First-principles data

r2SCAN gives rhombohedral NiCu$_{6}$Zn$_{12}$ (R$\bar{3}$) a Ni 3d orbital occupancy per atom of 9.1, an occupied Ni 3d band center relative to the Fermi level of -1.73 eV, a Cu 3d orbital occupancy per atom of 9.8, an occupied Cu 3d band center relative to the Fermi level of -3.39 eV, a Zn 3d orbital occupancy per atom of 10 and an occupied Zn 3d band center relative to the Fermi level of -7.74 eV.
HSE06 gives LaCuCmO4 (I4mm) a calculated smallest valence-to-conduction band separation at the same k-point of 2.09 eV.
r2SCAN gives orthorhombic Hf$_{2}$VMoN$_{2}$ (Amm2) a density of states within about 0.2 eV of the Fermi energy of 0.650 states/eV per atom.
r2SCAN gives the orthorhombic Mo$_{4}$Fe$_{4}$GeSi$_{3}$ (210) surface (Pmn2$_{1}$) an electron work function of 4.04 eV.
HSE06 gives trigonal La$_{2}$Ga$_{2}$IBr (P3m1) a calculated electronic band gap of 0.00 eV.
r2SCAN+rVV10 gives orthorhombic antiperovskite Ba$_{3}$GeO an energy above the ground-state hull of 0.0 meV atom⁻¹, an atomisation energy per atom of 4.28 eV atom⁻¹ and a crystallographic density D$_{x}$ of 5.45 g/cm3.
r2SCAN+U gives orthorhombic Li$_{5}$CrBr$_{4}$Cl$_{4}$ (Cmmm) a m$_{h}$* (∥ a) of 0.85 mₑ and a hole effective mass along the c axis of 0.89 mₑ.
r2SCAN+rVV10 gives monoclinic C$_{11}$H$_{13}$ClF$_{3}$N$_{3}$O$_{4}$S$_{3}$ (Cc) an energy above the ground-state hull of 298 meV atom⁻¹, an atomisation energy per atom of 4.49 eV atom⁻¹ and a crystallographic density D$_{x}$ of 1.78 g/cm3.
a learned potential, on a structure that the potential relaxed and DFT didn't predicts that K4Si5O12 (I-4) has a V$_{MLIP}$ (MLIP-relaxed geometry, not DFT-relaxed) of 15.87 Å³/atom, a MLIP formation energy (MLIP-relaxed structure, no DFT relaxation) of -2.853 eV atom⁻¹ and an energy relative to competing phases from a machine-learning potential, on a geometry optimized with the potential but not with DFT of 66 meV atom⁻¹.
r2SCAN gives monoclinic Ba$_{2}$AuSn$_{2}$ (C2/m) a mean Bader atomic volume of barium of 30.5 Å3, a mean Bader atomic volume of gold of 33.8 Å3 and a mean Bader atomic volume of tin of 39.7 Å3.
r2SCAN predicts that Cu3Pd5Sn3 (Cm) has a crystallographic density D$_{x}$ of 10.46 g/cm3, a mean NN distance of 2.723 Å, a lattice parameter a of 8.942 Å, a b of 3.885 Å, a lattice parameter c of 10.09 Å and a conventional unit-cell parameter β of 102.2 deg.
PBEsol gives the point defect S$_\text{O}$ (site 1 of 2) in rhombohedral MgY$_{2}$HfO$_{6}$ (R3) (substitution level 1/24) (remark: doubtful: two programs disagree under PBEsol) a substitution energy of 4.07 eV.
r2SCAN+U gives Nd2WO6 (P212121) (remark: 4f levels left out) a calculated electronic band gap of 3.93 eV.
Measurements on YbS (Fm-3m) find a bulk modulus of 74 GPa. r2SCAN0 gives rock-salt YbS (Fm$\bar{3}$m) a bulk elastic modulus of 62 GPa.
r2SCAN with HSE06 band edges gives the point defect N$_\text{O}$ in C-type Sc$_{2}$O$_{3}$ (remark: further charges may be stable) a zero-phonon line (ZPL) for electron capture at q = 0 of 3.54 eV, a structural relaxation energy after a defect of charge 0 captures an electron of 1.13 eV, an average phonon energy for electron capture in charge state 0 of 62 meV, a Huang–Rhys factor (lower bound) for electron capture in the 0 charge state of 18.1 and a photoluminescence peak energy for radiative recombination of a conduction-band electron with the defect in charge state 0 of 2.41 eV.
In the lab, In2S3 (I41/amd) shows a static permittivity of 13.5 (β, 300 K, n-type). r2SCAN predicts that In2S3 (I41/amd) has an ε$_{s}$ of 12.6.
r2SCAN predicts that the 193Ir Mössbauer effect in tetragonal IrPd$_{2}$Al$_{3}$ (P4/mmm) has an Ir IS vs. Ir metal of -0.35 mm/s.
r2SCAN gives Nd(ClO4)3 (P63/m) (remark: without LO-TO splitting) a highest optical phonon frequency at Γ of 1308 cm⁻¹.
PBEsol+DMFT predicts that Ba2FePbS6 (#123) has a max. long-lived d moment (PM state) of 2.917 μB and a largest instantaneous d-shell magnetic moment of 3.105 μB.
r2SCAN predicts that tetragonal PdCu$_{4}$Au$_{5}$ (P4/mmm) has a formation energy from the elements of -0.07 eV atom⁻¹.
HISS gives the tetragonal Y$_{2}$Pd$_{2}$In (100) surface (P4/mbm) (film thickness 7.7 Å) an electron work function of 3.08 eV.
PBEsol gives orthorhombic Ta$_{2}$PdSi$_{2}$ (Immm) a lowest zone-center optical phonon frequency (negative if imaginary) of 77.58 cm⁻¹.
HSE06 + spin-orbit coupling gives hole transport in olivine-type Ca$_{2}$SiS$_{4}$ a S (300 K, doping 1e+18 cm⁻³) of 607 μV/K, a S (300 K, doping 1e+19 cm⁻³) of 409 μV/K, a S (300 K, doping 1e+20 cm⁻³) of 212 μV/K and a S (300 K, doping 1e+21 cm⁻³) of 49 μV/K.
HSE06 predicts that rhombohedral RbNa$_{2}$LaI$_{6}$ (R3) has a calculated E$_{g}$ (direct) of 4.597 eV.